Calculated properties

1. monoclinic NaCr(CO3)(SO4) in P2_1, no. 4: r2SCAN+U mean Bader charge (Na) 0.91 e, mean Bader charge (Cr) 1.95 e, mean Bader charge (C) 2.33 e, mean Bader charge (S) 4.14 e, mean Bader charge (O) -1.33 e
2. orthorhombic Sr2PdPtSn4 in Amm2, no. 38: DFT-r2SCAN mean Bader charge (Sr) 1.37 e, mean Bader charge (Pd) -0.98 e, mean Bader charge (Pt) -1.42 e, mean Bader charge (Sn) -0.09 e
3. hexagonal LaGaAl in P-6m2, no. 187: DFT-r2SCAN mean Bader charge (La) 1.43 e, mean Bader charge (Ga) -2.01 e, mean Bader charge (Al) 0.58 e
4. Tl2ZnGeTe4 in I-42m: r2SCAN+rVV10 mean Bader charge (Tl) 0.48 e, mean Bader charge (Zn) 0.59 e, mean Bader charge (Ge) 0.45 e, mean Bader charge (Te) -0.50 e
5. NiIr5 in Cm: DFT-r2SCAN mean Bader charge (Ni) 0.37 e, mean Bader charge (Ir) -0.07 e
6. rhombohedral Ac3BiSn4O14 in R-3m, no. 166: DFT-r2SCAN mean Bader charge (Bi) 1.95 e, mean Bader charge (Ac) 2.29 e, mean Bader charge (Sn) 2.56 e, mean Bader charge (O) -1.36 e
7. tetragonal Hg4MnTe5 in I-4, no. 82: r2SCAN+rVV10 mean Bader charge (Hg) 0.17 e, mean Bader charge (Mn) 0.95 e, mean Bader charge (Te) -0.33 e
8. La2Pd3AuSb4 in P-4m2: DFT-r2SCAN mean Bader charge (La) 1.62 e, mean Bader charge (Pd) -0.72 e, mean Bader charge (Au) -0.79 e, mean Bader charge (Sb) -0.08 e
9. monoclinic C17H16HgO2S2 in P2_1, no. 4: r2SCAN+rVV10 mean Bader charge (Hg) 0.64 e, mean Bader charge (H) 0.06 e, mean Bader charge (C) 0.05 e, mean Bader charge (O) -1.18 e, mean Bader charge (S) 0.01 e
10. tetragonal Ti2NiIr9 in P4/mmm, no. 123: DFT-r2SCAN mean Bader charge (Ti) 1.64 e, mean Bader charge (Ni) 0.38 e, mean Bader charge (Ir) -0.41 e
11. orthorhombic SrCa2Ga2Si2 in Immm, no. 71: DFT-r2SCAN mean Bader charge (Sr) 1.33 e, mean Bader charge (Ca) 1.37 e, mean Bader charge (Ga) -0.62 e, mean Bader charge (Si) -1.42 e
12. LiAgV2O4F4 in P2/c: DFT-r2SCAN mean Bader charge (Li) 0.93 e, mean Bader charge (Ag) 0.89 e, mean Bader charge (V) 2.36 e, mean Bader charge (O) -0.91 e, mean Bader charge (F) -0.73 e
13. monoclinic Fe2Ni5Rh4 in C2/m, no. 12: DFT-r2SCAN mean Bader charge (Fe) 0.60 e, mean Bader charge (Ni) 0.02 e, mean Bader charge (Rh) -0.32 e
14. Fe4OF7 in P21: r2SCAN+U mean Bader charge (Fe) 1.70 e, mean Bader charge (O) -1.21 e, mean Bader charge (F) -0.80 e
15. monoclinic Nb5V3S20 in Cm, no. 8: r2SCAN+rVV10 mean Bader charge (Nb) 1.88 e, mean Bader charge (V) 1.51 e, mean Bader charge (S) -0.70 e
16. trigonal CaAg3Zn8 in P3m1, no. 156: DFT-r2SCAN mean Bader charge (Ca) 1.32 e, mean Bader charge (Ag) -0.21 e, mean Bader charge (Zn) -0.09 e
17. tetragonal La2Sc4Si3O2 in I4/mmm, no. 139: DFT-r2SCAN mean Bader charge (La) 1.37 e, mean Bader charge (Sc) 1.61 e, mean Bader charge (Si) -2.09 e, mean Bader charge (O) -1.46 e
18. Ca5SbP2 in I4/mcm: r2SCAN+rVV10 mean Bader charge (Ca) 1.34 e, mean Bader charge (Sb) -2.15 e, mean Bader charge (P) -2.07 e
19. orthorhombic Ba3Cu3Zn8 in Immm, no. 71: DFT-r2SCAN mean Bader charge (Ba) 1.19 e, mean Bader charge (Cu) -0.45 e, mean Bader charge (Zn) -0.28 e
20. monoclinic LaRhGa11 in C2/m, no. 12: DFT-r2SCAN mean Bader charge (La) 1.47 e, mean Bader charge (Rh) -0.87 e, mean Bader charge (Ga) -0.05 e
21. tetragonal Sr2RhPd3Ga4 in P-4m2, no. 115: DFT-r2SCAN mean Bader charge (Sr) 1.41 e, mean Bader charge (Rh) -0.78 e, mean Bader charge (Pd) -0.94 e, mean Bader charge (Ga) 0.20 e
22. orthorhombic SrAg2GaSn in Imm2, no. 44: DFT-r2SCAN mean Bader charge (Sr) 1.41 e, mean Bader charge (Ag) -0.48 e, mean Bader charge (Ga) -0.27 e, mean Bader charge (Sn) -0.18 e
23. Y3CoIn3Sn2 in P-62m: DFT-r2SCAN mean Bader charge (Y) 1.56 e, mean Bader charge (Co) -0.84 e, mean Bader charge (In) -0.30 e, mean Bader charge (Sn) -1.48 e
24. FrScPo2 in P63/mmc: r2SCAN+rVV10 mean Bader charge (Fr) 0.72 e, mean Bader charge (Sc) 1.65 e, mean Bader charge (Po) -1.19 e
25. MgAl2O4 in Cmcm: DFT-r2SCAN mean Bader charge (Mg) 1.77 e, mean Bader charge (Al) 2.59 e, mean Bader charge (O) -1.73 e
26. LaScGa3 in Cmcm: DFT-r2SCAN mean Bader charge (La) 1.43 e, mean Bader charge (Sc) 1.52 e, mean Bader charge (Ga) -0.98 e
27. monoclinic V3W6Cr2 in C2/m, no. 12: DFT-r2SCAN mean Bader charge (V) 0.73 e, mean Bader charge (W) -0.40 e, mean Bader charge (Cr) 0.12 e
28. tetragonal Pt9InAl2 in P4/mmm, no. 123: DFT-r2SCAN mean Bader charge (Pt) -0.61 e, mean Bader charge (In) 1.12 e, mean Bader charge (Al) 2.18 e
29. orthorhombic NbRhB3 in Cmcm, no. 63: DFT-r2SCAN mean Bader charge (Nb) 1.48 e, mean Bader charge (Rh) -0.09 e, mean Bader charge (B) -0.46 e
30. orthorhombic Ca3RhAg2 in Cmmm, no. 65: DFT-r2SCAN mean Bader charge (Ca) 1.31 e, mean Bader charge (Rh) -1.73 e, mean Bader charge (Ag) -1.10 e
31. monoclinic Pd5Ge in C2/m, no. 12: DFT-r2SCAN mean Bader charge (Pd) -0.12 e, mean Bader charge (Ge) 0.61 e
32. tetragonal Cu2AuAsSe4 in I-42m, no. 121: DFT-r2SCAN mean Bader charge (Cu) 0.45 e, mean Bader charge (Au) 0.05 e, mean Bader charge (As) 0.56 e, mean Bader charge (Se) -0.38 e